{"compound": "WCrSe6", "space_group": "#123", "method": "GGA-PBEsol", "conventional cell volume (8 atoms) [Å³]": 224.0, "volume per atom [Å³]": 28.00}
{"compound": "YPt4", "space_group": "#74", "method": "r²SCAN", "conventional cell volume [Å³]": 342.8, "number of formula units Z": 4, "volume per atom [Å³]": 17.14}
{"compound": "Pt5NiGeSi2", "space_group": "#119", "method": "r²SCAN", "conventional cell volume [Å³]": 277.3, "number of atoms in the cell": 18}
{"compound": "NbSi7C8", "space_group": "P3m1", "method": "DFT-LDA", "conventional cell volume [Å³]": 169.8, "number of atoms in the cell": 16, "volume per atom [Å³]": 10.61}
{"compound": "Mn16SnGe", "space_group": "C2/m", "method": "PET-OMat-S (machine-learned potential)", "conventional cell volume [Å³]": 414.8, "number of formula units Z": 2}
{"compound": "rhombohedral Sb2Te3", "space_group": "#166", "method": "MACE-MPA-0+D3(BJ) (machine-learned potential)", "conventional cell volume (hexagonal axes, 15 atoms) [Å³]": 472.9}
{"compound": "Au3PS4", "space_group": "#31", "method": "r²SCAN", "remark": "doubtful: it relaxed to a cell whose proportions differ from the given one's by over 8%", "conventional cell volume (Z = 2) [Å³]": 379.1, "volume per atom [Å³]": 23.69}
{"compound": "Tl2LaSb4O12Cl", "space_group": "#148", "method": "r²SCAN+rVV10", "conventional cell volume (hexagonal axes) [Å³]": 981.6, "number of formula units Z": 3}
{"compound": "LiCeAc2S5", "space_group": "#36", "method": "r²SCAN", "conventional cell volume [Å³]": 894.2, "number of formula units Z": 4}
{"compound": "SnTe", "space_group": "#160", "method": "MS2", "conventional cell volume (hexagonal axes, Z = 3) [Å³]": 185.6}
{"compound": "BaSnZr2O6", "space_group": "P4/mmm", "method": "GGA-PBE", "conventional cell volume (10 atoms) [Å³]": 148.8}
{"compound": "CSi5", "space_group": "#119", "method": "SCAN", "conventional cell volume (12 atoms) [Å³]": 196.6}
{"compound": "BeAg2SnTe2Se2", "space_group": "#5", "method": "SOGGA", "conventional cell volume (16 atoms) [Å³]": 418.3, "volume per atom [Å³]": 26.14}
{"compound": "Ta2Se", "space_group": "#129", "method": "r²SCAN", "conventional cell volume (Z = 2) [Å³]": 117.2}
{"compound": "Si3Ge", "space_group": "P-4m2", "method": "GGA-PBE", "conventional cell volume [Å³]": 84.59, "number of formula units Z": 1}
{"compound": "SrCO3", "space_group": "#160", "method": "rev-vdW-DF2", "conventional cell volume (hexagonal axes) [Å³]": 191.4, "number of formula units Z": 3}
{"compound": "BaW3Se3", "space_group": "#176", "method": "PET-MAD-S 1.6 (machine-learned potential)", "conventional cell volume (14 atoms) [Å³]": 319.6, "volume per atom [Å³]": 22.83}
{"compound": "La3YS6", "space_group": "#148", "method": "r²SCAN+rVV10", "conventional cell volume (hexagonal axes) [Å³]": 1726, "number of formula units Z": 6}
{"compound": "Zr2GeN", "space_group": "#194", "method": "TM", "conventional cell volume [Å³]": 125.3, "number of atoms in the cell": 8, "volume per atom [Å³]": 15.67}
{"compound": "MoW3", "space_group": "#123", "method": "HSE", "conventional cell volume [Å³]": 62.83, "number of formula units Z": 1}
{"compound": "Cs2AgAsCl6", "space_group": "P4/mmm", "method": "PET-MAD-S 1.6 (machine-learned potential)", "conventional cell volume (10 atoms) [Å³]": 286.8}
{"compound": "Co5Pd2", "space_group": "#12", "method": "MEAM (force field)", "conventional cell volume [Å³]": 170.8, "number of formula units Z": 2}
{"compound": "MnIrCoPb", "space_group": "F-43m", "method": "HSE12s", "conventional cell volume (Z = 4) [Å³]": 261.3, "volume per atom [Å³]": 16.33}
{"compound": "Na2SnAs2", "space_group": "#164", "method": "TPSS", "conventional cell volume (5 atoms) [Å³]": 124.4}